Calculated properties

TaGe [F-43m]; DFT-PBE; unit-cell volume (Z = 4): 200.1 Å³
Sn5Si2C [P3m1]; hybrid DFT (HSE06); unit-cell volume: 207.7 Å³; number of formula units Z: 1
AlIn2Se3 [P1]; MACE-MPA-0+D3(BJ) (machine-learned potential); unit-cell volume: 342.5 Å³; number of atoms in the cell: 12
Ba2Pd4AuSb3 [P-4m2]; DFT (r2SCAN); unit-cell volume: 239.7 Å³; number of atoms in the cell: 10
Tl2InSbCl6 [R3]; r2SCAN+rVV10; unit-cell volume (hexagonal axes): 896.1 Å³; number of atoms in the cell: 30; volume per atom: 29.87 Å³
La2MgC4 [P4/mbm]; DFT (r2SCAN); unit-cell volume (Z = 2): 217.1 Å³
Ag3AuIn8 [Pm-3m]; DFT-PBEsol; unit-cell volume: 281.9 Å³; number of atoms in the cell: 12
KNa2P [R3m]; DFT (r2SCAN); unit-cell volume (hexagonal axes, 12 atoms): 362.3 Å³
HoBi2O4Br [P4/mmm]; r2SCAN+rVV10; unit-cell volume: 136.2 Å³; number of atoms in the cell: 8
NbRuB3 [Cmcm]; DFT-PBEsol; unit-cell volume (20 atoms): 185.8 Å³
RuCoNiAl3 [P4mm]; DFT (r2SCAN); unit-cell volume (6 atoms): 72.97 Å³
cubic perovskite rubidium manganese fluoride; r2SCAN0; unit-cell volume (Z = 1): 74.80 Å³
orthorhombic palladium monosilicide; hybrid DFT (HSE06); unit-cell volume (Z = 4): 117.0 Å³
W4Ru3Ir [Fmm2]; DFT-PBEsol; unit-cell volume: 467.5 Å³; number of formula units Z: 4
HgIn4As4Te [R3m]; DFT (r2SCAN); unit-cell volume (hexagonal axes, Z = 3): 894.0 Å³
TaW4 [C2/m]; DFT-PBE; unit-cell volume: 163.5 Å³; number of formula units Z: 2